Computed values

[DFT-PBEsol] tetragonal TeY₅ [P4/mmm]: unit cell volume (6 atoms) = 176.3 Å³
[PET-OMAD-S (machine-learned potential)] SrCaSn [Pnma]: unit cell volume (12 atoms) = 403.1 Å³
[DFT (r2SCAN)] tetragonal MnRbTe₂ [I4̄m2]: unit cell volume (8 atoms) = 284.3 Å³
[DFT (r2SCAN)] hexagonal MgN₂Ta [P6₃/mmc]: unit cell volume = 165.9 Å³, number of atoms in the cell = 16
[DFT (r2SCAN)] tetragonal Rh₂Sn₂Sr [I4/mmm]: unit cell volume (Z = 2) = 226.8 Å³
[r2SCAN+D3(BJ)] orthorhombic Ca₂O₄Pd [Cmmm]: unit cell volume = 197.4 Å³, number of atoms in the cell = 14
[PET-OMat-S (machine-learned potential)] BaSrMg4In2Ga2 [Amm2]: unit cell volume = 549.3 Å³, number of formula units Z = 2, volume per atom = 27.46 Å³
[hybrid DFT (HSE06)] tetragonal La₄O₄Pb₃Zr [I4mm]: unit cell volume (Z = 2) = 586.0 Å³
[DFT-PBEsol] Li2SrGe2 [I4/mmm]: unit cell volume = 211.2 Å³, number of atoms in the cell = 10
[r2SCAN+rVV10] orthorhombic CeKPuS₄ [Imma]: unit cell volume = 849.2 Å³, number of formula units Z = 4
[DFT-PBEsol] rhombohedral BaCaS₂ [R3̄m]: unit cell volume (hexagonal axes) = 321.6 Å³, number of atoms in the cell = 12, volume per atom = 26.80 Å³
[r2SCAN+D3(BJ)-ATM] Sn5S8Se2 [C2/m]: unit cell volume = 718.4 Å³, number of formula units Z = 2
[DFT (r2SCAN)] monoclinic Ba₂BiIrO₆ [C2/m]: unit cell volume = 306.0 Å³, number of atoms in the cell = 20, volume per atom = 15.30 Å³
[DFT-PBEsol] hexagonal Ge₃P₄ [P6₃/m]: unit cell volume (14 atoms) = 322.6 Å³
[r2SCANh] orthorhombic InPSr [Pnma]: unit cell volume = 331.1 Å³, number of atoms in the cell = 12
[HSE06+D3] klockmannite CuSe [P6₃/mmc]: unit cell volume (12 atoms) = 230.8 Å³